Task: estimate the PBEsol+DMFT result for Pt8Ni [I4/mmm, no. 139].
Answer: electronic heat capacity coefficient γ 50.796 mJ/(mol K²)